First-principles data

Within DFT-r2SCAN, Zr3Pt4 in R-3, No. 148 is found to have an elastic stiffness constant C11 of 228 GPa, an elastic stiffness constant C12 of 172 GPa, an elastic stiffness constant C13 of 152 GPa, an elastic stiffness constant C33 of 293 GPa, an elastic stiffness constant C44 of 41.9 GPa and an elastic stiffness constant C14 of 0.8 GPa.